Simulation summary

Calculations on Na2MnSiSe4 (I-4) with r2SCAN meta-GGA yield a net magnetic moment μ of 0.0 μB per atom.
With vdW-DF-cx, we obtain for monoclinic Br4 I2 Zr3 (Cm) a net magnetic moment μ of 0.0 μB per atom.
With r²SCAN+D4, we obtain for P3N3Br8 (Cm) a net magnetic moment μ of 0.0 μB per atom.
Calculations on cubic Cl6 Ir1 K2 (Fm-3m) with DFT (PBE) yield a net magnetic moment μ of 0.1 μB per atom.
With DFT (PBE), we obtain for hexagonal Pt3 Sc1 (P6_3/mmc) a net magnetic moment μ of 0.0 μB per atom.
With r²SCAN+rVV10, we obtain for rhombohedral Ge2 O3 Sr3 Te3 (R3m) a net magnetic moment μ of 0.0 μB per atom.
With r2SCAN meta-GGA, we obtain for cubic zirconium boride (Pm-3m) a net magnetic moment μ of 0.0 μB per atom.
With r2SCAN meta-GGA, we obtain for tetragonal Li1 Ru1 Si1 (P4/nmm) a net magnetic moment μ of 0.0 μB per atom.
With HSE06 hybrid DFT, we obtain for tetragonal sodium perchlorate (I4_1/a) a net magnetic moment μ of 0.0 μB per atom.
With r2SCAN meta-GGA, we obtain for NaPtTe2 (R-3m) a net magnetic moment μ of 0.0 μB per atom.
With r²SCAN+U, we obtain for CdCo4VO8 (Cm) (remark: the magnetic order is undecided) a net magnetic moment μ of 0.1 μB per atom.
With r²SCAN+U, we obtain for rhombohedral Na1 O6 Te1 V1 (R3) a net magnetic moment μ of 0.0 μB per atom.
Calculations on tetragonal Ba1 Hf1 N2 (P4/nmm) with r2SCAN meta-GGA yield a net magnetic moment μ of 0.0 μB per atom.
Calculations on orthorhombic Br2 In5 P3 S2 (Imm2) with r²SCAN+rVV10 yield a net magnetic moment μ of 0.0 μB per atom.
With r²SCAN+U, we obtain for Ba2NiWO6 (Fm-3m) a net magnetic moment μ of 0.0 μB per atom.
With rev-vdW-DF2, we obtain for trigonal Cd1 Cl1 S2 Zn1 (P-3m1) a net magnetic moment μ of 0.0 μB per atom.
With DFT (PBE), we obtain for rhombohedral Ag1 Li1 Sn2 Te3 (R3m) a net magnetic moment μ of 0.0 μB per atom.
Calculations on tetragonal B1 O4 V1 (I-4) with r2SCAN meta-GGA yield a net magnetic moment μ of 0.0 μB per atom.
Calculations on orthorhombic calcium metatantalate with r2SCAN meta-GGA yield a net magnetic moment μ of 0.0 μB per atom.
With r²SCAN+rVV10, we obtain for monoclinic rubidium tribromide (P2_1/c) a net magnetic moment μ of 0.0 μB per atom.
Calculations on orthorhombic aluminum fluoride oxide (Pmmn) with r²SCAN+D4 yield a net magnetic moment μ of 0.0 μB per atom.
Calculations on orthorhombic As2 Rb2 Si1 (Ibam) with r²SCAN+rVV10 yield a net magnetic moment μ of 0.0 μB per atom.
With r²SCAN+rVV10, we obtain for cubic Lu1 Pt1 Sn1 (F-43m) a net magnetic moment μ of 0.0 μB per atom.
Calculations on tetragonal Cu1 Li1 Mo1 O4 (I-4) with r2SCAN meta-GGA yield a net magnetic moment μ of 0.0 μB per atom.
Calculations on monoclinic anhydrous beryllium sulfate (Cc) with r2SCAN meta-GGA yield a net magnetic moment μ of 0.0 μB per atom.
Calculations on orthorhombic Cs2 F2 O2 Ti1 (Fmm2) with r²SCAN+rVV10 yield a net magnetic moment μ of 0.0 μB per atom.
With r2SCAN meta-GGA, we obtain for orthorhombic Bi2 Ge4 Li1 Mn6 (Amm2) a net magnetic moment μ of 0.0 μB per atom.
With r²SCAN+rVV10, we obtain for monoclinic H2 O2 Sn1 (C2/c) a net magnetic moment μ of 0.0 μB per atom.
Calculations on Ca3LuPd4 (Im-3m) with r2SCAN meta-GGA yield a net magnetic moment μ of 0.0 μB per atom.
Calculations on triclinic Au1 Cl7 Te1 (P-1) with r²SCAN+D4 yield a net magnetic moment μ of 0.0 μB per atom.
With r2SCAN meta-GGA, we obtain for tetragonal Ca1 Ni4 P2 (P4_2/mnm) a net magnetic moment μ of 0.0 μB per atom.
With r2SCAN meta-GGA, we obtain for monoclinic Ac1 B2 C2 Th1 (C2/m) a net magnetic moment μ of 0.0 μB per atom.